We ran r²SCAN on Rb<sub>2</sub>GdIrO<sub>6</sub> (space group Fm-3m, No. 225) and found that its plasma frequency ω<sub>p</sub> is 1.33 eV, its √⟨v_F²⟩ is 1.35 ×10⁵ m/s and its product of electrical resistivity ρ and carrier mean free path λ is 39.6 ×10⁻¹⁶ Ω m².